{"compound": "Ag6BrClCr2O8", "space_group": "No. 99", "method": "DFT (LDA)", "conventional cell volume [Å³]": 267.1, "number of formula units Z": 1}
{"compound": "TlCuUTe4", "space_group": "P21/m", "method": "r2SCAN+rVV10", "volume of the conventional unit cell [Å³]": 419.0, "number of formula units Z": 2}
{"compound": "Ag2ClNO3", "space_group": "No. 62", "method": "DFT (r2SCAN)", "cell volume V (28 atoms) [Å³]": 417.2}
{"compound": "KGe3NbO9", "space_group": "P-6c2", "method": "r2SCAN+rVV10", "volume of the unit cell (28 atoms) [Å³]": 426.7}
{"compound": "Cl6CrCuRb2", "space_group": "No. 164", "method": "r2SCAN+U", "conventional cell volume (10 atoms) [Å³]": 252.5}
{"compound": "As3Hf2KTe6Zr4", "space_group": "No. 12", "method": "DFT (r2SCAN)", "cell volume V [Å³]": 969.0, "number of atoms in the cell": 32}
{"compound": "F6HgMnRb2", "space_group": "No. 225", "method": "PET-OMat-S (machine-learned potential)", "cell volume (40 atoms) [Å³]": 710.7}
{"compound": "Ag5Pd5Sn2", "space_group": "No. 47", "method": "SevenNet-0 (machine-learned potential)", "volume of the unit cell [Å³]": 211.6, "number of atoms in the cell": 12}
{"compound": "La2ThPaN4", "space_group": "P2/m", "method": "DFT (r2SCAN)", "unit cell volume (Z = 1) [Å³]": 138.1}
{"compound": "Fe2CoNiB4", "space_group": "Pm", "method": "MACE-MPA-0 (machine-learned potential)", "unit cell volume (Z = 1) [Å³]": 62.55}
{"compound": "Hf2N3V", "space_group": "No. 12", "method": "DFT (r2SCAN)", "cell volume V [Å³]": 264.2, "number of formula units Z": 4, "volume per atom [Å³]": 11.01}
{"compound": "Ca2La4NOSn2", "space_group": "No. 139", "method": "MS0", "cell volume (20 atoms) [Å³]": 501.4}
{"compound": "PdTe2", "space_group": "P-3m1", "method": "DFT-PBEsol", "unit cell volume [Å³]": 71.72, "number of formula units Z": 1}
{"compound": "Cs2PbNb6Cl18", "space_group": "R-3", "method": "r2SCAN+rVV10", "unit cell volume (hexagonal axes) [Å³]": 2024, "number of formula units Z": 3, "volume per atom [Å³]": 24.99}
{"compound": "L11 CoPt", "method": "DFT-PBEsol", "unit cell volume (hexagonal axes) [Å³]": 78.35, "number of formula units Z": 3}
{"compound": "Ru4Ti5W", "space_group": "No. 123", "method": "DFT-PBEsol", "volume of the conventional unit cell [Å³]": 144.0, "number of formula units Z": 1}
{"compound": "PSe4Y", "space_group": "No. 2", "method": "r2SCAN+rVV10", "unit cell volume (12 atoms) [Å³]": 323.6}
{"compound": "AlRu2W", "space_group": "No. 123", "method": "DFT-PBEsol", "unit cell volume (4 atoms) [Å³]": 55.40}
{"compound": "H2PdRh", "space_group": "No. 166", "method": "DFT (r2SCAN)", "conventional cell volume (hexagonal axes) [Å³]": 101.3, "number of atoms in the cell": 12, "volume per atom [Å³]": 8.440}
{"compound": "GeSiTa2Ti2", "space_group": "No. 99", "method": "SevenNet-l3i5 (machine-learned potential)", "cell volume (6 atoms) [Å³]": 95.12}
{"compound": "LiNaO4W", "space_group": "No. 82", "method": "hybrid DFT (HSE06)", "unit-cell volume [Å³]": 230.2, "number of atoms in the cell": 14, "volume per atom [Å³]": 16.44}
{"compound": "CaPdSn3", "space_group": "I4mm", "method": "DFT (r2SCAN)", "unit-cell volume (10 atoms) [Å³]": 255.4}
{"compound": "boron nitride", "space_group": "No. 187", "method": "DFT (LDA)", "unit cell volume [Å³]": 34.35, "number of formula units Z": 2, "volume per atom [Å³]": 8.589}
{"compound": "Li2In3", "space_group": "C2/m", "method": "DFT (r2SCAN)", "volume of the unit cell (10 atoms) [Å³]": 213.4}